Simulation summary

ThLa3 (Pmmm)
functional: r2SCAN
formation energy: 0.01 eV atom⁻¹

MgAgYCl6 (P312)
functional: r²SCAN+rVV10
formation energy: -2.07 eV atom⁻¹